Simulation summary

* monoclinic BiYNa2Se4 (P2/m), at the lattice parameters of Na2AcBiSe4: r²SCAN lowest optical phonon frequency at Γ (imaginary shown as negative) 27.91 1/cm
* trigonal GaPdLi (P-3m1): r²SCAN unscreened free-carrier plasma energy ħω_p 7.11 eV, smallest eigenvalue of the unscreened plasma frequency tensor 6.83 eV, lowest plasmon energy 13.73 eV, Q_LSP (−ε′/ε″) at 633 nm 1.3, solar energy absorption of an opaque layer 29 %, light transmittance τ_v of a 10 nm layer 44 %
* orthorhombic Ga3V7H2 (Cmmm): r²SCAN color coordinate L* 80, CIELAB a* 1, b* value 2, CIELAB chroma 2
* monoclinic Ga3N2O2F11 (C2/c): r2SCAN+rVV10 theoretical bandgap energy 3.6 eV